2H-LiNbS2 by PET-OMat-S (machine-learned potential) -> unit cell volume 128.4 Å³, number of atoms in the cell 8, volume per atom 16.05 Å³
alpha-Bi by LDA -> unit cell volume (hexagonal axes, 6 atoms) 201.7 Å³
MgBeGe2P3Sb (space group P1) by PBEsol -> unit-cell volume (8 atoms) 170.6 Å³
HfTi2O6 (space group Pbcn, orthorhombic) by r2SCAN -> unit cell volume 377.3 Å³, number of formula units Z 4
HfV2Ga4 (space group I4/mmm) by MS-PBEl -> unit cell volume (14 atoms) 212.6 Å³, volume per atom 15.19 Å³
PtMn3B2 (space group Fmm2, orthorhombic) by MACE-MPA-0 (machine-learned potential) -> unit cell volume 239.2 Å³, number of formula units Z 4
Na2MgH4 (space group I4/mmm, tetragonal) by WC -> unit cell volume (Z = 2) 171.4 Å³
Hf3AuCN (space group P-3m1, trigonal) by r2SCAN -> conventional cell volume (12 atoms) 177.1 Å³
LiCuMg6O8 (space group Fm-3m, cubic) by r2SCAN+U -> volume of the conventional unit cell 583.7 Å³, number of formula units Z 4